[HSE06] wurtzite zinc monoxide, complex of Al replacing Zn and S replacing O: total magnetic moment in charge state +1 = 0 μ_B
[HSE06] HfSiO4 (I41/amd), N on O's site next to Y on Hf's site (remark: N_O–Y_Hf(+4) may not be converged; the host may rearrange around N_O–Y_Hf(+4)): total magnetic moment in charge state +4 = 0 μ_B
[HSE06] rhombohedral lanthanum aluminium oxide, Mg replacing Al: total magnetic moment in charge state +2 = 3 μ_B, total magnetic moment in charge state +1 = 2 μ_B, total magnetic moment in charge state 0 = 1 μ_B, total magnetic moment in charge state -1 = 0 μ_B
[HSE06] wurtzite GaN (P63mc), Be on Ga's site next to Fe on Ga's site: total magnetic moment in charge state +1 = 3 μ_B, total magnetic moment in charge state 0 = 4 μ_B, total magnetic moment in charge state -1 = 5 μ_B, total magnetic moment in charge state -2 = 4 μ_B
[HSE06] wurtzite aluminium nitride (P63mc), complex of O replacing N and Si replacing Al: total magnetic moment in charge state +2 = 0 μ_B, total magnetic moment in charge state 0 = 0 μ_B, total magnetic moment in charge state -1 = 1 μ_B
[HSE06] β-gallium sesquioxide, complex of N replacing O and S replacing O: total magnetic moment in charge state +3 = 0 μ_B, total magnetic moment in charge state +1 = 0 μ_B, total magnetic moment in charge state -1 = 0 μ_B
[HSE06] monoclinic zirconium(IV) oxide (P21/c), complex of Ge replacing Zr and a vacancy on the Zr sublattice (remark: the host may rearrange around Ge_Zr–v_Zr(0)): total magnetic moment in charge state 0 = 0 μ_B
[HSE06] cubic boron nitride, complex of Mg replacing B and O replacing N: total magnetic moment in charge state 0 = 0 μ_B